NaOs(PO4)2 in C2/m; HSE06; calculated direct gap Eg^dir: 2.34 eV
C₆H₁₈N₄O₄ in P2₁/c, no. 14; HSE06; calculated direct gap Eg^dir: 7.11 eV; calculated Eg (with SOC): 7.02 eV
sodium indium plutonium fluoride Na₂InPuF₈ in Pmmm, no. 47; HSE06; calculated direct gap Eg^dir: 2.68 eV
elpasolite Cl₆Cs₂GdK; HSE06; calculated direct gap Eg^dir: 6.47 eV
lithium technetium iodide Li₂TcI₆ in R3̄, no. 148; HSE06; calculated direct gap Eg^dir: 1.82 eV
C₂CsO₆Tb in C2/c, no. 15; HSE06 (remark: 4f levels left out); calculated direct gap Eg^dir: 6.16 eV
C₁₂H₂₄Cl₂CuN₄O₁₈Sr₂ in P1̄, no. 2; r2SCAN+rVV10; calculated direct gap Eg^dir: 1.58 eV
GeH₂NNa₃O₃ in P1̄, no. 2; HSE06; calculated direct gap Eg^dir: 4.98 eV
rubidium potassium fluoride Rb₂KF₃ in Immm, no. 71; HSE06; calculated direct gap Eg^dir: 7.78 eV; calculated Eg (with SOC): 7.78 eV
Li4VCl6F in R3m; HSE06; calculated direct gap Eg^dir: 3.11 eV
gadolinium americium vanadium oxide GdAmV₂O₈ in I4̄m2, no. 119; HSE06; calculated direct gap Eg^dir: 3.02 eV
HITeTh in R3m, no. 160; r2SCAN+rVV10; calculated direct gap Eg^dir: 2.28 eV; calculated Eg (with SOC): 1.92 eV
O₉Ta₂Te₂ in P2₁/c, no. 14; HSE06; calculated direct gap Eg^dir: 4.74 eV; calculated Eg (with SOC): 4.61 eV; calculated Eg^dir (with SOC): 4.65 eV
CaMn(SO4)2 in P-3m1; HSE06; calculated direct gap Eg^dir: 6.18 eV
RbVF3 in Pm-3m; r2SCAN+U; calculated direct gap Eg^dir: 3.43 eV; calculated Eg (with SOC): 3.25 eV
Ag₂GaInSe₂Te₂ in C2, no. 5; r2SCAN+rVV10; calculated direct gap Eg^dir: 0.65 eV
(OF2)(SF6) in P1; HSE06+D3; calculated direct gap Eg^dir: 6.56 eV; theoretical density: 2.19 g/cc; energy relative to the most stable decomposition products: 25 meV atom⁻¹
C16H20S2 in C2221; HSE06; calculated direct gap Eg^dir: 2.76 eV; calculated Eg (with SOC): 2.76 eV
ISeSrTl in R3m, no. 160; HSE06; calculated direct gap Eg^dir: 3.11 eV; calculated Eg (with SOC): 2.88 eV; calculated Eg^dir (with SOC): 2.88 eV
K2ZnMnF6 in Fm-3m; HSE06; calculated direct gap Eg^dir: 4.61 eV
LiTl2AsS4 in Fddd; r2SCAN+rVV10; calculated direct gap Eg^dir: 1.93 eV; calculated Eg (with SOC): 1.75 eV
C₃H₉Cl₄SSb in C2/c, no. 15; r2SCAN+rVV10; calculated direct gap Eg^dir: 3.26 eV; calculated Eg (with SOC): 3.11 eV
magnesium gallium sulfide Mg₃Ga₂S₆ in R3, no. 146; HSE06; calculated direct gap Eg^dir: 3.19 eV; theoretical density: 2.63 g/cc; energy relative to the most stable decomposition products: 44 meV atom⁻¹
lead tin oxide Pb₅SnO₈ in P2/m, no. 10; HSE06; calculated direct gap Eg^dir: 2.26 eV